Calculations on MgTeCl6 in #12 with r2SCAN+rVV10 yield an electron mass within layers of 0.69 m_e, an electron density of states mass of 2.5 m_e, an effective density of conduction states at 300 K of 9.9e+19 per cm³, a distance to the next conduction band of 0.37 eV, a hole mass of 1.6 m_e and a hole mass within layers of 1.2 m_e.
With DFT-r2SCAN, we obtain for NbCoNiIn in #216 (remark: metallic, and in good metals electrons carry most of the heat) a bulk over shear modulus of 2.30, a longitudinal sound speed of 5.41 km/s, a transverse sound speed of 2.84 km/s, a mean sound speed of 3.17 km/s, a Debye temperature of 386 K and a minimum lattice thermal conductivity of 1.0 W/(m K).
Calculations on NiAsF in #4 with DFT-r2SCAN yield an electron mass (along b) of 0.93 m_e, an electron mass (at 11° from the normal to the bc plane) of 2.5 m_e and an electron mass (at 11° from c) of 5.9 m_e.
Calculations on Mn2(PO4)Cl in Pna21 with r2SCAN+U and HSE06 yield a largest longitudinal e of 0.39 C/m², a largest longitudinal d of 6.2 pC/N, a largest shear d of 13.3 pC/N, a size of hydrostatic d of 1.5 pC/N, a largest longitudinal g of 76.1 mV m/N and a largest thickness coupling k2 of 1.7 %.
Calculations on mobile electrons in BiTaF8 in #11 with HSE06 + SOC yield a highest power factor over relaxation time (300 K) of 8.1 ×10¹⁰ W/(m K² s), a highest power factor over relaxation time (600 K) of 12 ×10¹⁰ W/(m K² s) and a highest power factor over relaxation time (900 K) of 13 ×10¹⁰ W/(m K² s).
Calculations on Mg14ZnVO16 in #47 with r2SCAN+U yield an energy above hull of 26 meV/atom and a density of 3.94 g/cm³.
Calculations on η-Mo6Ni6C with r2SCAN+DMFT at 600 K with a fixed double counting, paramagnetic yield a paramagnet's gap by DMFT of 0.0 eV, a mass enhancement by DMFT of 1.25, an electronic heat capacity coefficient γ by DMFT, per formula unit of 33.2 mJ/(mol K²), an instantaneous local moment by DMFT of 1.752 μB and a lasting local moment by DMFT of 0.11 μB.
Calculations on rutile GeO2 in P42/mnm with DFT-r2SCAN yield an electron density of states mass of 0.27 m_e, an effective density of conduction states at 300 K of 3.5e+18 per cm³, a distance to the next conduction band of 4.07 eV, a hole mass of 1.4 m_e, a hole density of states mass of 1.4 m_e and an effective density of valence states at 300 K of 4e+19 per cm³.
Calculations on a Cr-on-As substitution in As2SO6 in #18 (in the growth that favours it most) with r2SCAN+rVV10 with HSE06 band edges yield a formation energy with Fermi level in mid gap of 2.24 eV.
With DFT-r2SCAN, we obtain for β-MoGe2 in I4/mmm a highest mode slope of 2.1 cm-1/GPa, a highest mode Gruneisen parameter of 1.39, a least Gruneisen parameter of modes from 50 cm-1 of 1.39 and a bulk modulus of 176 GPa.
Calculations on the (01-15) surface of TlCu3In6GeTe13 in R3 with r2SCAN+rVV10 (remark: may be polar) yield a surface energy of 0.5 J/m².
Calculations on Ta5VAu2 in #115 with PBEsol+DMFT yield a largest lasting moment of a d shell in the paramagnet of 1.133 μB, a largest instantaneous moment of a d shell of 2.129 μB and a mass enhancement of the quasiparticles of 1.445.